Computed values

Formula; Symmetry; Functional; Fermi-level density of states g(EF) in the presence of SOC [per eV per atom]; Cohesive energy per atom with spin-orbit coupling (SOC) [eV per atom]
Co-Ni-Pt compound CoNiPt2; P4/mmm; r²SCAN; 0.75; 5.01